Simulation summary

Calculations on Ca4ScNb3N8 [R-3m] with DFT (r2SCAN) yield an atomic volume of 12.2 Å³/atom. With r²SCAN+U, we obtain for CuSn(BO$_3$)$_2$ [P$\bar{1}$] a minimum boron–oxygen bond distance d$_{min}$ of 1.36 Å, a minimum copper–oxygen bond distance d$_{min}$ of 2.01 Å and a minimum tin–oxygen bond distance d$_{min}$ of 2.02 Å. Calculations on BaZn$_2$V$_2$O$_8$ [R$\bar{3}$] with DFT (r2SCAN) yield an energy separation between the two highest valence bands of 0.45 eV. With r²SCAN+rVV10, we obtain for CsNpGe$_2$Br$_8$ [R$\bar{3}$] a m$_e$* of 5.60 m_e. Calculations on Ag$_2$ScInO$_4$ [P$\bar{3}$m1] with DFT (r2SCAN) yield a principal component of the electric field gradient at the indium site of 6.19 ×10²¹ V/m², an electric field gradient asymmetry η at the indium nucleus of 0.00, a magnitude of C$_Q$(In) of 116 MHz and an In NQR frequency ν$_{NQR}$ (highest line) of 19.3 MHz. Calculations on the (100) surface of Ba2NiOsO6 [Fm-3m] (ending in NiOsO4 over Ba2O2) with DFT (r2SCAN) yield a work function of 5.04 eV. Calculations on holes in Pt$_5$AlP [P4/mmm] with r²SCAN + spin-orbit coupling (remark: The undoped crystal's own electrons and holes change the coefficient by 10 μV/K or more up to 10²⁰ per cm³ at 300 K, up to 10²¹ at 600 K and up to 10²¹ at 900 K, and the second set's often at heavier doping and lower temperature too. Those values, of which some even have their sign reversed, hang on the overlap, and on giving electrons and holes the same relaxation time. r2SCAN can close a real gap. HSE06 gives these bands no gap) yield a thermopower S with 1e+18 carriers/cm³ at 300 K of -2 μV/K, a thermopower S with 1e+19 carriers/cm³ at 300 K of -2 μV/K, a thermopower S with 1e+20 carriers/cm³ at 300 K of -1 μV/K and a thermopower S with 1e+21 carriers/cm³ at 300 K of 6 μV/K. Calculations on Y$_6$Si$_2$AsTe$_3$ [C2/m] with r²SCAN+rVV10 yield a Drude plasma energy ħΩ_p of 2.95 eV, a Fermi velocity v$_F$ (rms) of 6.69 ×10⁵ m/s, a ρλ of 38.9 ×10⁻¹⁶ Ω m², a ħω_p,min of 2.46 eV, a largest principal plasma frequency of 3.30 eV and a resistivity × MFP along the best axis of 32.4 ×10⁻¹⁶ Ω m². With hybrid DFT (HSE06), we obtain for K2Na2IO6 [C2/m] a calculated min. direct gap of 1.25 eV and a calculated SOC-corrected band gap of 1.16 eV. Calculations on Cu$_{Zn}$ in stannite CuZn$_2$InS$_4$ [I$\bar{4}$2m] with r²SCAN with HSE06 band edges yield a number of unpaired electrons (q = 0) of 1 and a number of unpaired electrons (q = -1) of 0.00. With DFT-PBEsol, we obtain for V$_2$RuNi$_2$Si$_4$ [P3m1] an average DOS within approximately ±0.2 eV of the Fermi level of 0.754 states/eV per atom, a spin polarization near the Fermi level of 14.18 %, a largest atomic spin magnetic moment of 0.517 μ_B, a MAE per atom (> 0 for easy axis) of -0.018 meV/atom, a magnetocrystalline anisotropy energy per unit volume (positive values favor an easy axis) of -0.209 MJ/m³ and an orbital magnetic moment of the most magnetic element of -0.011 μ_B. Calculations on Sm2InGe2 [P4/mbm] with DFT (r2SCAN) yield a SC gap with 4f magnetism ignored of 0.18 meV, a superconducting gap spread without 4f moments of 64 %, a London magnetic penetration depth with 4f moments neglected of 70 nm, a superconducting coherence length without 4f magnetic moments of 400 nm, a phonon-enhanced Sommerfeld coefficient of 7.4 mJ/(K² mol of formula units) and a density of states at the Fermi level for both spins of 0.41 per eV per atom. With DFT (r2SCAN), we obtain for ScAl$_3$N$_4$ [Amm2] a density of 3.31 g/cm^3, a formation energy ΔE$_{cp}$ relative to the most competing phases of 201 meV/atom and a cohesive energy of 5.82 eV atom⁻¹. With DFT (r2SCAN), we obtain for Sr$_2$PdPt$_3$Sb$_4$ [P$\bar{4}$m2] a 4d-projected local density of states at the Fermi level per eV per strontium atom of 0.37, a 4d-projected local density of states at the Fermi level per eV per palladium atom of 0.41, a 5d-projected local density of states at the Fermi level per eV per platinum atom of 0.35, a 5s-projected local density of states at the Fermi level per eV per antimony atom of 0.074 and a 5p-projected local density of states at the Fermi level per eV per antimony atom of 0.49. Calculations on Pd$_2$Cu$_3$Au [Cmmm] with DFT (r2SCAN) yield a 4d-projected local density of states at the Fermi level per eV per palladium atom of 0.18, a 3d-projected local density of states at the Fermi level per eV per copper atom of 0.12 and a 5d-projected local density of states at the Fermi level per eV per gold atom of 0.045. Calculations on Mn3Rh4Ge [I4/mmm] with DFT (r2SCAN) yield an on-site magnetic moment m_Rh of 0.48 μ_B and an on-site magnetic moment m_Ge of -0.04 μ_B. Calculations on Cd3HgSe4 [Pmm2] with Stillinger-Weber (force field) yield an atomic volume of 27.8 Å³/atom. Calculations on Ti$_2$Ni$_2$Au [P4/mbm] with EAM (force field) yield a Voigt–Reuss–Hill shear modulus of 30.13 GPa, a Hill-averaged Young's modulus of 83.45 GPa, a C11 of 151.3 GPa, a C12 of 98.46 GPa, a C13 of 115.8 GPa and a C33 of 124.5 GPa. Calculations on Y$_3$InO [P6$_3$/mmc] with DFT (r2SCAN) yield a R(450 nm) of 40 %, a R(550 nm) of 42 %, a R(633 nm) of 44 % and a R(650 nm) of 44 %. With PET-MAD-S 1.6 (machine-learned potential), we obtain for Si$_{Ge}$ (4-fold site) in La$_2$Zn$_4$SnGe$_3$ [C222] (1 in 9) a substitution energy E$_{sub}$ of 0.27 eV. With DFT (r2SCAN), we obtain for Ba$_4$MgSb$_3$O$_{12}$ [Im$\bar{3}$m] a 5d-projected local density of states at the Fermi level per eV per barium atom of 0.003, a 5s-projected local density of states at the Fermi level per eV per antimony atom of 0.19, a 5p-projected local density of states at the Fermi level per eV per antimony atom of 0.025 and a 2p-projected local density of states at the Fermi level per eV per oxygen atom of 0.054. Calculations on C$_{O}$ in alpha-HfMo$_2$O$_8$ (site 12i at 0.05 0.36 0.8, in the growth that favours it most) with r²SCAN+rVV10 with HSE06 band edges yield a formation energy (charge +4, Fermi level at VBM) of -6.46 eV, a formation energy (charge +3, Fermi level at VBM) of -4.13 eV, a formation energy (charge +1, Fermi level at VBM) of 2.81 eV, a formation energy (charge 0, Fermi level at VBM) of 6.21 eV, a formation energy (charge -1, Fermi level at VBM) of 10.25 eV and a formation energy (charge -2, Fermi level at VBM) of 13.56 eV. Calculations on Pnna GeAsSe(001) on Pm-3m Ca3BiN(100) with r²SCAN+rVV10 with HSE06 band edges yield a valence-band edge of GeAsSe above that of Ca$_3$BiN of -1.65 eV. Calculations on SnSiGe4N8 [Pm] with DFT-PBEsol yield a mean electronic dielectric constant ε$_∞$ of 5.372 and a n$_{avg}$ (long-wavelength limit, mean over directions) of 2.318.